{"formula": "BaAu₂O₄", "sg": "I4₁/a, tetragonal", "xc": "DFT-HSE06", "total magnetic moment per atom [μ_B/atom]": 0.00}